Task: estimate the DFT-HSE06 result for C16H20N2 in P2_1/c, No. 14.
Answer: calculated minimum direct band gap 3.77 eV and calculated energy gap including spin-orbit interaction 3.77 eV

Q: What does DFT-r2SCAN give for a-Si0.89Na0.11O1.835 (remark: a learned potential made the glass)?
A: The static k value is 4.440.

Q: What does DFT-r2SCAN give for HoVO4 in I41/a?
A: The maximum phonon frequency is 921 1/cm, the highest LO phonon frequency at Γ is 920 1/cm, the average phonon frequency is 388 1/cm, the Debye temperature from the mean phonon frequency is 743 K, the largest phonon band gap is 217 1/cm and the ZPVE is 72.1 meV per atom.

Q: What does r²SCAN+rVV10 give for hexagonal BN(0001)/monoclinic B4C(010)?
A: The work of separation W_sep is 0.26 J m⁻², the minimum distance across the interface d_min is 3.01 Å and the dipole-induced potential shift at the interface is -0.28 eV.

Q: What does DFT-r2SCAN give for CsRbCaH4 (cesium rubidium calcium hydride) in I4mm, No. 107?
A: The formation energy per atom is -0.44 eV atom⁻¹.

Q: What does DFT-HSE06 give for C on P's site in Ca3InP3 in Pnma (site 4c at 0.05 0.25 0.37) (remark: further charges may be stable)?
A: The acceptor ionization energy (−1/0) is 0.11 eV and the transition level ε(−1/0) measured down from the CBM is 1.56 eV.

Q: What does DFT-r2SCAN give for Ni2B in P-1?
A: The average Bader volume per Ni atom is 10.5 Å3 and the average Bader volume per B atom is 6.9 Å3.

Task: estimate the DFT-r2SCAN result for intermetallic HfTi3Rh2 in P4mm, No. 99.
Answer: ρλ along the worst axis 21.6 ×10⁻¹⁶ Ω m²

Q: What does DFT-r2SCAN give for Y6P3Se2S in C2/m, No. 12?
A: The stiffness coefficient c44 is 87.9 GPa, the stiffness coefficient c55 is 50.6 GPa, the stiffness coefficient c66 is 46.0 GPa, the stiffness coefficient c15 is 20.9 GPa, the stiffness coefficient c25 is -9.9 GPa and the stiffness coefficient c35 is -6.7 GPa.

Task: estimate the r²SCAN+rVV10 result for B2 HoRh(100)/orthorhombic SrBi2Ta2O9(100) (remark: this method failed a lab check: work of separation).
Answer: work of separation W_sep 3.17 J m⁻²

Task: estimate the r²SCAN+rVV10 with HSE06 band edges result for cubic BAs(111)B deposited on orthorhombic BaZnOS(110).
Answer: valence-band edge of the film above that of the substrate 1.82 eV and conduction-band edge of the film above that of the substrate 0.19 eV

Q: What does DFT-r2SCAN give for V4C2AsS in P-6m2, No. 187?
A: The formation energy per atom is -0.73 eV atom⁻¹.